DFT results

r2SCAN run on ThCoSn (11-21) surface in P-62m, hexagonal, terminated by CoSn over Th and, on the other side, terminated by 2 Co over 2 Th finished: mean surface energy = 1.20 J/m², mean tensile surface stress averaged over directions = 1.7 N/m
r2SCAN run on ordered Hf0.875Zr0.125O2 (1 1 0) surface in P1, triclinic, terminated by 4 O over 2 O and 2 Hf and, on the other side, terminated by 4 O over 2 O and HfZr finished: mean surface energy = 1.78 J/m², filled surface states above valence top = 0.48 eV, empty surface states below conduction bottom = 0.13 eV, mean tensile surface stress averaged over directions = -0.7 N/m
r2SCAN run on tetragonal strontium iron rhenium oxide (1 0 1) surface, terminated by Fe over O and, on the other side, terminated by O over SrO, O and Re finished: mean surface energy = 1.11 J/m², mean tensile surface stress averaged over directions = -1.5 N/m
r2SCAN run on Ba2Pd4In3Sn (1 0 1) surface in P-4m2, tetragonal, terminated by Ba over Ba and PdSn and, on the other side, terminated by PdIn over PdIn and PdIn finished: mean surface energy = 0.84 J/m², mean tensile surface stress averaged over directions = 0.5 N/m
r²SCAN+rVV10 run on SbAsS3 in Pnma, (102) surface, ending in Sb over S, AsS3 (out of As2S3), S, Sb, As2S2 (out of As2S3) and S and, on the other side, ending in S (out of As2S3) over S, Sb, As (out of As2S3) and 2 S finished: mean surface energy = 0.25 J/m², mean tensile surface stress averaged over directions = 0.0 N/m
r²SCAN+rVV10 run on Ag2In2Se3S in C2, (110) surface, ending in S over In and, on the other side, ending in Ag over Se, Ag and Se finished: mean surface energy = 0.50 J/m², mean tensile surface stress averaged over directions = 0.0 N/m
r2SCAN run on YScAl2 in P4/mmm, (001) surface, ending in Al over Sc and, on the other side, ending in Y over Al finished: mean surface energy = 1.42 J/m², mean tensile surface stress averaged over directions = 1.2 N/m
r2SCAN run on Nb5Ga3 (1 1 0) surface in I4/mcm, tetragonal, terminated by 2 Nb over Ga and, on the other side, terminated by Nb2Ga2 over 2 Nb finished: mean surface energy = 2.37 J/m², mean tensile surface stress averaged over directions = 3.0 N/m
r2SCAN run on YRh5 in P6/mmm, (0001) surface, ending in 3 Rh over YRh2 and, on the other side, ending in YRh2 over 3 Rh finished: mean surface energy = 2.11 J/m², mean tensile surface stress averaged over directions = 1.9 N/m
r2SCAN run on AgPdRhO4 in Imma, (001) surface, ending in 2 O over 2 Rh and, on the other side, ending in Ag over 2 O finished: mean surface energy = 1.23 J/m², mean tensile surface stress averaged over directions = 0.0 N/m
r²SCAN+U run on LiVO(PO4) (LVOP) in Pnma, orthorhombic, (1 0 1)-oriented surface, terminated by O over a half layer of Li and VO2 finished: mean surface energy = 0.87 J/m², filled surface states above valence top = 0.39 eV, empty surface states below conduction bottom = 0.33 eV, mean tensile surface stress averaged over directions = 0.0 N/m
r2SCAN run on ScNi in Pm-3m, (100) surface, ending in Sc over Ni and, on the other side, ending in Ni over Sc finished: mean surface energy = 1.98 J/m², mean tensile surface stress averaged over directions = 0.6 N/m